Calculations on monoclinic CuSrN (space group C2/c) with r2SCAN shifted to the HSE06 gap yield a refractive index at long wavelengths of 2.73, an electronic permittivity of 7.44, a refractive index at 589 nm of 3.21, a birefringence at long wavelengths of 0.382, a birefringence at 589 nm of 0.333 and an onset of direct absorption at 1 per μm of 1.39 eV.